DFT results

compound  symmetry  system  theory  remark  result
polar orthorhombic hafnium oxide  -  migration of the La_Hf–v_Hf pair, q = -5  HSE06  The r2SCAN search in 96 sites also met a path whose top is at only about 2.7 eV  migration barrier (within the (0 1 0) plane) 3.18 eV; top of the highest hop in which the guest moves 3.00 eV
tetragonal tin monoxide  -  carbon hopping between interstitial positions, q = -2  RPA+ on r²SCAN's orbitals  In r2SCAN a form with the displaced host atom further from the guest, or the host further rearranged, lies up to 0.8 eV below the lowest compact form; this method missed its lab check  migration barrier (within the (0 0 1) plane) 1.41 eV
GaSb  -  W migration by the interstitial mechanism, zinc-blende, charge 0  RPA+ on HSE06's orbitals  At the highest saddle the closed shell isn't the lowest electronic state; If the spin changes on the way, to 2 unpaired electrons, the barrier in r2SCAN in the smaller cell could be as low as 1.24 eV; In r2SCAN, in the smaller cell, this record's own spin lies at only 1.50 eV at the highest saddle of the path with 2 unpaired electrons; If the spin changes on the way, to 4 unpaired electrons, the barrier in HSE06 could be as low as 1.10 eV  migration barrier (in all three dimensions) 1.72 eV
In2O3  Ia-3  Ru migration by the interstitial mechanism, bixbyite, charge +2  r2SCAN  At the highest saddle the closed shell isn't the lowest electronic state; If the spin changes on the way, to 2 unpaired electrons, the barrier in r2SCAN could be as low as 2.16 eV  migration barrier (in all three dimensions) 2.80 eV
θ-alumina  -  migration of the N_O–v_O pair, q = -1  RPA+ on r²SCAN's orbitals  At the highest saddle the closed shell isn't the lowest electronic state; this method missed its lab check  migration barrier (along [0 1 0]) 4.82 eV
garnet YAG  -  carbon hopping between interstitial positions, q = +4  HSE06  -  migration barrier (in all three dimensions) 2.07 eV
BN  -  W migration by the interstitial mechanism, zinc-blende, charge +2  RPA+ on r²SCAN's orbitals  this method missed its lab check  migration barrier (in all three dimensions) 2.06 eV
B32 LiGa  -  lithium vacancy diffusion, path: the easiest  r²SCAN on a learned potential's paths  -  migration barrier 0.02 eV
diamond-cubic germanium  -  tantalum hopping between interstitial positions, q = +2, unpaired electrons: 3  HSE06  -  migration barrier (in all three dimensions) 1.42 eV
HfSiO4  I41/amd  Be migration by the interstitial mechanism, zircon-type, charge +2  HSE06  -  migration barrier (along [0 0 1]) 0.37 eV
CdZnSe2  R3m, rhombohedral  zinc hopping between interstitial positions, ion charge: 2, path: the easiest  HSE06 on a learned potential's paths  -  migration barrier 0.72 eV
ZnTe  F-43m  Zr migration by the interstitial mechanism, zinc-blende, charge +1, unpaired electrons: 3  HSE06  The search reached its limit of time before it had tried every likely hop, so a lower path is likelier than usual; If the spin changes on the way, to 1 unpaired electrons, the barrier in r2SCAN could be as low as 1.38 eV  migration barrier (in all three dimensions) 2.12 eV
monoclinic zirconia  -  calcium hopping between interstitial positions, q = +2  HSE06  this method missed its lab check  migration barrier (within the (-1 0 2) plane) 2.09 eV
CoNi3Si8  Pm-3m  Si migration by the interstitial mechanism, path: the easiest  r²SCAN on a learned potential's paths  -  migration barrier 1.02 eV
Co  P63/mmc  F migration by the interstitial mechanism, hcp  r2SCAN  In r2SCAN this host's supercell distorts by itself, as its close-packed layers shift by about 0.02 Å into pairs, which gains about 0.3 eV  migration barrier (in all three dimensions) 0.35 eV
rhombohedral lanthanum aluminate  -  vanadium hopping between interstitial positions, q = +2, unpaired electrons: 3  HSE06  -  migration barrier (along [1 2 -1]) 0.86 eV